Simulation summary

Calculations on RhScAs (Pnma) with DFT (r2SCAN) yield an atomic volume of 16.4 Å3/atom. Calculations on C18H16O2 (P21/c) with r²SCAN+rVV10 yield a shortest C–H distance of 1.08 Å, a shortest C–O distance of 1.22 Å and a shortest C–C distance of 1.39 Å. With DFT (r2SCAN), we obtain for Sc3Zr3RuTe2 (P-62m) a reflectance at a wavelength of 450 nm of 44 %, a reflectance at a wavelength of 550 nm of 48 %, a reflectance at a wavelength of 633 nm of 52 % and a reflectance at a wavelength of 650 nm of 53 %. With r²SCAN+U, we obtain for CoLiF4 (P21/c) (for T = 300 K) a frequency below which phonons contribute 50% of κL of 90 cm⁻¹ and a frequency below which phonons contribute 90% of κL of 209 cm⁻¹. Calculations on ScNaTe2 (R-3m) with LAK yield a calculated smallest direct gap of 1.697 eV. Calculations on NbTi2Se (P4/nmm) with DFT (r2SCAN) yield an E_form of -0.64 eV/atom. Calculations on GaAu2Y (P63/mmc) with DFT (r2SCAN) yield a hyperbolic window width of 0.00 eV and a mean interband ε″ (800–2500 nm) of 37. With DFT (r2SCAN), we obtain for MgCa2SrF8 (P2/m) (remark: without LO-TO splitting) a highest-frequency Γ mode without LO–TO splitting of 415 cm⁻¹. Calculations on Nb3AlC2 (P63/mmc) with DFT (r2SCAN) yield a median phonon energy weighted by contribution to the resistivity at 77 K of 20 meV. Calculations on Ge8Se7S (P-1) with r²SCAN+rVV10 yield an average vibrational frequency of the germanium atoms of 133 cm⁻¹, an average vibrational frequency of the selenium atoms of 137 cm⁻¹ and an average vibrational frequency of the sulfur atoms of 223 cm⁻¹. With r²SCAN+rVV10 with HSE06 band edges, we obtain for a Pr_{Th} center in ThK2SeS2 (C2/m) (in the growth environment that most promotes this defect) an energy of defect formation with the Fermi level at the gap centre of 0.06 eV. Calculations on ZrNi3As2 (C2/m) with DFT (r2SCAN) yield an atomic volume of 13.9 Å3/atom.